DFT results

According to DFT (r2SCAN), V2Ni2Rh (C2/m) has an ωp of 2.90 eV, a Fermi velocity vF (rms) of 2.30 ×10⁵ m/s, a ρ0 × λ of 15.0 ×10⁻¹⁶ Ω m², a lowest Drude plasma frequency of 2.23 eV, a maximum plasma frequency of 3.39 eV and a ρ × λ (best axis) of 11.7 ×10⁻¹⁶ Ω m².